Calculated properties

| compound | symmetry | case | theory | mean U_LR [eV] | mean extended Hubbard parameter V for metal–ligand pairs (linear response) [eV] | d-orbital contribution to the valence band maximum from PBEsol+U+V [%] |
|---|---|---|---|---|---|---|
| Ca<sub>2</sub>Co<sub>3</sub>Fe<sub>2</sub>O<sub>10</sub> | C2 | element: Fe | PBEsol+U+V | 6.77 | 0.95 | 19 |
| V<sub>2</sub>(PO<sub>4</sub>)N | Fdd2 | element: V | PBEsol+U+V | 6.47 | 1.21 | 48 |
| Ni<sub>4</sub>MnO<sub>5</sub> | R-3m | element: Ni | PBEsol+U+V | 7.50 | 0.70 | 34 |